Calculated properties

Ni3Sn-type Ti3In by DFT (r2SCAN) -> real part of the dielectric function at 633 nm -0.18, imaginary part of the dielectric function at 633 nm 21
Zr2Ru3OsSi2 (211) in Pn-3m, no. 224 by DFT (r2SCAN) (remark: may be polar) -> surface energy per unit area 2.6 J m⁻²
ordered Hg0.2Zn0.8Te (100) in Imm2, no. 44, 6.5 Å film by DFT (r2SCAN) -> VBM depth below vacuum 5.4 eV
RaPbSi2O6 in Cmcm, no. 63 by DFT (r2SCAN) -> E above hull 0.0 meV per atom, cohesive energy 5.86 eV atom⁻¹, density 6.00 g/cm3, E_form (SOC) -2.768 eV atom⁻¹